Computed values

CuCoV4O12 (P1) by r2SCAN+U -> bulk-to-shear modulus ratio 2.11, compressional wave velocity 5.57 km/s, vt 3.00 km/s, average acoustic velocity 3.35 km/s, Debye temperature 423 K, κph,min 1.2 W/m-K
Co2 Ga4 La3 (C2/m) by r²SCAN (remark: metallic, and in good metals electrons carry most of the heat) -> bulk-to-shear modulus ratio 1.99, compressional wave velocity 3.90 km/s, vt 2.14 km/s, average acoustic velocity 2.38 km/s, Debye temperature 254 K, κph,min 0.58 W/m-K
Co5 Fe2 Ir1 (I4/mmm) by r²SCAN (remark: metallic, and in good metals electrons carry most of the heat) -> bulk-to-shear modulus ratio 2.12, compressional wave velocity 5.76 km/s, vt 3.10 km/s, average acoustic velocity 3.46 km/s, Debye temperature 454 K, κph,min 1.3 W/m-K
Co3 Ge4 Ni1 Y2 (P-4m2) by r²SCAN (remark: metallic, and in good metals electrons carry most of the heat) -> bulk-to-shear modulus ratio 2.70, compressional wave velocity 5.23 km/s, vt 2.60 km/s, average acoustic velocity 2.92 km/s, Debye temperature 347 K, κph,min 0.93 W/m-K
S6 Si2 Sn1 (C2/c) by r²SCAN -> bulk-to-shear modulus ratio 1.47, compressional wave velocity 4.19 km/s, vt 2.50 km/s, average acoustic velocity 2.77 km/s, Debye temperature 286 K, κph,min 0.61 W/m-K
Se1 Zr2 (P63/mmc) by r²SCAN (remark: metallic, and in good metals electrons carry most of the heat) -> bulk-to-shear modulus ratio 2.00, compressional wave velocity 5.32 km/s, vt 2.92 km/s, average acoustic velocity 3.25 km/s, Debye temperature 346 K, κph,min 0.79 W/m-K
Ga3 Ni1 Rh2 Ti3 (P-62m) by r²SCAN (remark: metallic, and in good metals electrons carry most of the heat) -> bulk-to-shear modulus ratio 2.10, compressional wave velocity 6.00 km/s, vt 3.24 km/s, average acoustic velocity 3.62 km/s, Debye temperature 442 K, κph,min 1.2 W/m-K
C4H4Li2O6 (C2221) by r2SCAN+rVV10 -> bulk-to-shear modulus ratio 2.45, compressional wave velocity 5.37 km/s, vt 2.76 km/s, average acoustic velocity 3.09 km/s, Debye temperature 438 K, κph,min 1.4 W/m-K
Ca2Y2Pd3 (R-3m) by r²SCAN (remark: metallic, and in good metals electrons carry most of the heat) -> bulk-to-shear modulus ratio 2.47, compressional wave velocity 3.82 km/s, vt 1.96 km/s, average acoustic velocity 2.19 km/s, Debye temperature 225 K, κph,min 0.51 W/m-K
Cu1 Ga1 Se1 Te1 (R3m) by r2SCAN+rVV10 (remark: metallic, and in good metals electrons carry most of the heat) -> bulk-to-shear modulus ratio 3.46, compressional wave velocity 3.85 km/s, vt 1.76 km/s, average acoustic velocity 1.98 km/s, Debye temperature 203 K, κph,min 0.48 W/m-K
Ba2CaMnO6 (C2/c) by r2SCAN+U -> bulk-to-shear modulus ratio 2.03, compressional wave velocity 5.91 km/s, vt 3.22 km/s, average acoustic velocity 3.59 km/s, Debye temperature 440 K, κph,min 1.2 W/m-K
Ag4 Ga7 Zn1 (P-3m1) by r²SCAN (remark: metallic, and in good metals electrons carry most of the heat) -> bulk-to-shear modulus ratio 4.22, compressional wave velocity 3.62 km/s, vt 1.54 km/s, average acoustic velocity 1.74 km/s, Debye temperature 201 K, κph,min 0.56 W/m-K
As3 Ba4 (I-43d) by r2SCAN+rVV10 (remark: metallic, and in good metals electrons carry most of the heat) -> bulk-to-shear modulus ratio 2.32, compressional wave velocity 3.23 km/s, vt 1.69 km/s, average acoustic velocity 1.89 km/s, Debye temperature 172 K, κph,min 0.35 W/m-K
B6 Nb1 V4 (Cmmm) by r²SCAN (remark: metallic, and in good metals electrons carry most of the heat) -> bulk-to-shear modulus ratio 1.20, compressional wave velocity 10.1 km/s, vt 6.32 km/s, average acoustic velocity 6.96 km/s, Debye temperature 993 K, κph,min 2.9 W/m-K
Ba2PtSe (P4/mmm) by r2SCAN+rVV10 -> bulk-to-shear modulus ratio 1.89, compressional wave velocity 3.24 km/s, vt 1.80 km/s, average acoustic velocity 2.01 km/s, Debye temperature 184 K, κph,min 0.36 W/m-K
La4PSe3 (I4/mmm) by r2SCAN+rVV10 (remark: metallic, and in good metals electrons carry most of the heat) -> bulk-to-shear modulus ratio 1.87, compressional wave velocity 4.64 km/s, vt 2.59 km/s, average acoustic velocity 2.88 km/s, Debye temperature 283 K, κph,min 0.59 W/m-K
boron thiophosphate (P222) by r2SCAN+rVV10 -> bulk-to-shear modulus ratio 2.08, compressional wave velocity 3.97 km/s, vt 2.15 km/s, average acoustic velocity 2.40 km/s, Debye temperature 258 K, κph,min 0.60 W/m-K
As4 Cu4 Sr3 (P-3m1) by r²SCAN (remark: metallic, and in good metals electrons carry most of the heat) -> bulk-to-shear modulus ratio 2.08, compressional wave velocity 4.37 km/s, vt 2.36 km/s, average acoustic velocity 2.64 km/s, Debye temperature 282 K, κph,min 0.65 W/m-K
F6 Pd1 Rh1 (R-3) by r²SCAN -> bulk-to-shear modulus ratio 2.04, compressional wave velocity 4.06 km/s, vt 2.21 km/s, average acoustic velocity 2.46 km/s, Debye temperature 318 K, κph,min 0.89 W/m-K
Sr2ZnSi (Amm2) by r²SCAN (remark: metallic, and in good metals electrons carry most of the heat) -> bulk-to-shear modulus ratio 1.46, compressional wave velocity 4.24 km/s, vt 2.54 km/s, average acoustic velocity 2.81 km/s, Debye temperature 270 K, κph,min 0.54 W/m-K
Al2 Ga1 Rh1 (Cmcm) by r²SCAN (remark: metallic, and in good metals electrons carry most of the heat) -> bulk-to-shear modulus ratio 2.18, compressional wave velocity 5.65 km/s, vt 3.01 km/s, average acoustic velocity 3.37 km/s, Debye temperature 405 K, κph,min 1.1 W/m-K
TiPdZn6 (P4/mmm) by r²SCAN (remark: metallic, and in good metals electrons carry most of the heat) -> bulk-to-shear modulus ratio 2.07, compressional wave velocity 4.99 km/s, vt 2.71 km/s, average acoustic velocity 3.02 km/s, Debye temperature 372 K, κph,min 0.99 W/m-K
Fe2 O12 Se4 Sr1 (P2/m) by r2SCAN+U -> bulk-to-shear modulus ratio 1.69, compressional wave velocity 4.74 km/s, vt 2.73 km/s, average acoustic velocity 3.03 km/s, Debye temperature 369 K, κph,min 0.95 W/m-K
Ca1 Ga1 Rh3 Si1 (P-6m2) by r²SCAN (remark: metallic, and in good metals electrons carry most of the heat) -> bulk-to-shear modulus ratio 2.06, compressional wave velocity 5.79 km/s, vt 3.15 km/s, average acoustic velocity 3.51 km/s, Debye temperature 409 K, κph,min 1.0 W/m-K
Bi1 Hf2 Sb1 Sc2 (I4mm) by r²SCAN (remark: metallic, and in good metals electrons carry most of the heat) -> bulk-to-shear modulus ratio 2.15, compressional wave velocity 3.95 km/s, vt 2.12 km/s, average acoustic velocity 2.37 km/s, Debye temperature 247 K, κph,min 0.56 W/m-K
Mg4 Se1 Te3 (P-4m2) by r2SCAN+rVV10 -> bulk-to-shear modulus ratio 2.97, compressional wave velocity 4.02 km/s, vt 1.94 km/s, average acoustic velocity 2.18 km/s, Debye temperature 206 K, κph,min 0.44 W/m-K
Hf2 Mg1 Ti1 (P4/mmm) by r²SCAN (remark: metallic, and in good metals electrons carry most of the heat) -> bulk-to-shear modulus ratio 1.85, compressional wave velocity 4.07 km/s, vt 2.28 km/s, average acoustic velocity 2.54 km/s, Debye temperature 274 K, κph,min 0.63 W/m-K
Cl2 Cs1 O3 Se1 Y1 (P21/c) by r2SCAN+rVV10 -> bulk-to-shear modulus ratio 2.01, compressional wave velocity 3.54 km/s, vt 1.93 km/s, average acoustic velocity 2.16 km/s, Debye temperature 221 K, κph,min 0.49 W/m-K
MgTiNi2 (P4/mmm) by r²SCAN (remark: metallic, and in good metals electrons carry most of the heat) -> bulk-to-shear modulus ratio 2.21, compressional wave velocity 5.67 km/s, vt 3.01 km/s, average acoustic velocity 3.37 km/s, Debye temperature 418 K, κph,min 1.1 W/m-K
Au1 Mn1 Pd1 (Cm) by r²SCAN (remark: metallic, and in good metals electrons carry most of the heat) -> bulk-to-shear modulus ratio 2.98, compressional wave velocity 4.04 km/s, vt 1.95 km/s, average acoustic velocity 2.19 km/s, Debye temperature 260 K, κph,min 0.70 W/m-K
In1 Rh1 Sn3 (C2/m) by r²SCAN (remark: metallic, and in good metals electrons carry most of the heat) -> bulk-to-shear modulus ratio 2.34, compressional wave velocity 3.90 km/s, vt 2.03 km/s, average acoustic velocity 2.28 km/s, Debye temperature 236 K, κph,min 0.54 W/m-K
Na2HfSi2O7 (P-1) by r²SCAN -> bulk-to-shear modulus ratio 1.57, compressional wave velocity 5.08 km/s, vt 2.98 km/s, average acoustic velocity 3.31 km/s, Debye temperature 426 K, κph,min 1.1 W/m-K